Computed values

Compound, Symmetry, Theory, Remark, Result
Ca4PtAg3, Pm, r2SCAN meta-GGA, -, elastic constant (C44) 27.2 GPa; elastic constant (C55) 18.6 GPa; elastic constant (C66) 27.4 GPa; elastic constant (C15) 0.1 GPa; elastic constant (C25) 1.0 GPa; elastic constant (C35) -1.5 GPa
CeZrF7, P2_1, r2SCAN+U and HSE06, -, elastic constant (C11) 82.2 GPa; elastic constant (C12) 52.6 GPa; elastic constant (C13) 24.8 GPa; elastic constant (C22) 58.0 GPa; elastic constant (C23) 17.1 GPa; elastic constant (C33) 113 GPa
BaVS3, Cc, r2SCAN meta-GGA, -, elastic constant (C11) 58.0 GPa; elastic constant (C12) 28.7 GPa; elastic constant (C13) 15.7 GPa; elastic constant (C22) 55.7 GPa; elastic constant (C23) 20.7 GPa; elastic constant (C33) 97.3 GPa
Cr3GeC, Cmcm, r2SCAN meta-GGA, -, elastic constant (C44) 101 GPa; elastic constant (C55) 104 GPa; elastic constant (C66) 110 GPa
FeAl2(PO4)3, P1, r2SCAN+U, -, elastic constant (C45) 0.2 GPa; elastic constant (C46) -0.2 GPa; elastic constant (C56) 0.2 GPa
TaMn2Pt9, P4/mmm, r2SCAN meta-GGA, -, elastic constant (C11) 338 GPa; elastic constant (C12) 196 GPa; elastic constant (C13) 194 GPa; elastic constant (C33) 331 GPa; elastic constant (C44) 119 GPa; elastic constant (C66) 123 GPa
Cu2V6O15, P-1, r2SCAN+U, -, elastic constant (C44) 40.4 GPa; elastic constant (C55) 40.2 GPa; elastic constant (C66) 45.3 GPa; elastic constant (C14) -2.2 GPa; elastic constant (C15) 2.6 GPa; elastic constant (C16) -4.9 GPa
Cu2C5NH4SBr, Pc, r2SCAN meta-GGA, -, elastic constant (C46) -4.8 GPa
LaCoRhSn2, P4/nmm, r2SCAN meta-GGA, -, elastic constant (C11) 153 GPa; elastic constant (C12) 68.6 GPa; elastic constant (C13) 75.0 GPa; elastic constant (C33) 128 GPa; elastic constant (C44) 45.5 GPa; elastic constant (C66) 50.8 GPa
Ca2Ni3Cu4, Fmmm, r2SCAN meta-GGA, elastically unstable, elastic constant (C11) 174 GPa; elastic constant (C12) 74.1 GPa; elastic constant (C13) 56.0 GPa; elastic constant (C22) 131 GPa; elastic constant (C23) 48.4 GPa; elastic constant (C33) 190 GPa
LaMg3As3, R-3, r2SCAN+rVV10, -, elastic constant (C11) 105 GPa; elastic constant (C12) 38.8 GPa; elastic constant (C13) 34.5 GPa; elastic constant (C33) 90.5 GPa; elastic constant (C44) 43.9 GPa; elastic constant (C14) 1.2 GPa
Y4GaSnN, Cmcm, r2SCAN meta-GGA, -, elastic constant (C11) 163 GPa; elastic constant (C12) 38.7 GPa; elastic constant (C13) 42.5 GPa; elastic constant (C22) 140 GPa; elastic constant (C23) 38.1 GPa; elastic constant (C33) 164 GPa
NiWO4, P2_1/c, r2SCAN+U, -, elastic constant (C44) 151 GPa; elastic constant (C55) 96.4 GPa; elastic constant (C66) 148 GPa; elastic constant (C15) 19.5 GPa; elastic constant (C25) -35.9 GPa; elastic constant (C35) -6.1 GPa
Na4CoO3, Cc, r2SCAN+U, -, elastic constant (C44) 21.0 GPa; elastic constant (C55) 24.3 GPa; elastic constant (C66) 23.6 GPa; elastic constant (C15) 10.8 GPa; elastic constant (C25) 1.0 GPa; elastic constant (C35) -2.3 GPa
Ca2Pt2In, C2/c, r2SCAN meta-GGA, -, elastic constant (C46) 1.2 GPa
C4H6O2N2, P2_1/c, r2SCAN+rVV10, -, elastic constant (C11) 29.1 GPa; elastic constant (C12) 12.6 GPa; elastic constant (C13) 27.4 GPa; elastic constant (C22) 36.4 GPa; elastic constant (C23) 11.2 GPa; elastic constant (C33) 61.3 GPa
Sr2FeGaO5, Cmc2_1, r2SCAN+U and HSE06, -, elastic constant (C44) 61.9 GPa; elastic constant (C55) 58.1 GPa; elastic constant (C66) 68.1 GPa
BaCrO4, Cmcm, r2SCAN meta-GGA, -, elastic constant (C44) 12.8 GPa; elastic constant (C55) 2.5 GPa; elastic constant (C66) 6.2 GPa
MnCo3B4, Pm, r2SCAN meta-GGA, -, elastic constant (C11) 470 GPa; elastic constant (C12) 176 GPa; elastic constant (C13) 176 GPa; elastic constant (C22) 482 GPa; elastic constant (C23) 228 GPa; elastic constant (C33) 338 GPa
ZrNi2Si2, P4/nmm, r2SCAN meta-GGA, -, elastic constant (C11) 294 GPa; elastic constant (C12) 96.1 GPa; elastic constant (C13) 166 GPa; elastic constant (C33) 246 GPa; elastic constant (C44) 99.0 GPa; elastic constant (C66) 79.7 GPa
La3MgAlS7, P6_3, r2SCAN meta-GGA, -, elastic constant (C11) 110 GPa; elastic constant (C12) 35.6 GPa; elastic constant (C13) 45.9 GPa; elastic constant (C33) 67.1 GPa; elastic constant (C44) 37.0 GPa
Sr3PtCu, P2_1/m, r2SCAN meta-GGA, -, elastic constant (C44) 19.0 GPa; elastic constant (C55) 11.7 GPa; elastic constant (C66) 13.2 GPa; elastic constant (C15) 10.7 GPa; elastic constant (C25) -4.5 GPa; elastic constant (C35) -1.2 GPa
V3Ru2Ga2, R-3m, r2SCAN meta-GGA, -, elastic constant (C11) 351 GPa; elastic constant (C12) 128 GPa; elastic constant (C13) 104 GPa; elastic constant (C33) 377 GPa; elastic constant (C44) 90.2 GPa; elastic constant (C14) 27.2 GPa
WAl2, Cmcm, r2SCAN meta-GGA, -, elastic constant (C11) 282 GPa; elastic constant (C12) 103 GPa; elastic constant (C13) 171 GPa; elastic constant (C22) 297 GPa; elastic constant (C23) 75.8 GPa; elastic constant (C33) 267 GPa
ZrCoRhSn, F-43m, r2SCAN meta-GGA, -, elastic constant (C11) 230 GPa; elastic constant (C12) 138 GPa; elastic constant (C44) 93.6 GPa
La4YAs5, I4/m, r2SCAN+rVV10, -, elastic constant (C16) 18.4 GPa
LaNi3Cu2, Cmmm, r2SCAN meta-GGA, -, elastic constant (C44) 68.4 GPa; elastic constant (C55) 49.2 GPa; elastic constant (C66) 48.0 GPa
(O2)Sb(Cl2)F6, P-1, r2SCAN+rVV10, -, elastic constant (C44) 11.9 GPa; elastic constant (C55) 6.8 GPa; elastic constant (C66) 8.8 GPa; elastic constant (C14) 3.9 GPa; elastic constant (C15) 3.5 GPa; elastic constant (C16) 3.5 GPa
scheelite-type ScVO4, -, r2SCAN meta-GGA, -, elastic constant (C16) 34.0 GPa
CeAsO3, P2_1/m, r2SCAN+U, -, elastic constant (C44) 10.9 GPa; elastic constant (C55) 58.5 GPa; elastic constant (C66) 42.8 GPa; elastic constant (C15) 12.3 GPa; elastic constant (C25) 6.5 GPa; elastic constant (C35) 13.0 GPa
Zr4PdPt3, Pm, r2SCAN meta-GGA, -, elastic constant (C44) 69.9 GPa; elastic constant (C55) 30.8 GPa; elastic constant (C66) 77.8 GPa; elastic constant (C15) 0.0 GPa; elastic constant (C25) -0.4 GPa; elastic constant (C35) -1.4 GPa
FePtCu2, I-4m2, r2SCAN meta-GGA, -, elastic constant (C11) 235 GPa; elastic constant (C12) 160 GPa; elastic constant (C13) 168 GPa; elastic constant (C33) 242 GPa; elastic constant (C44) 93.3 GPa; elastic constant (C66) 87.4 GPa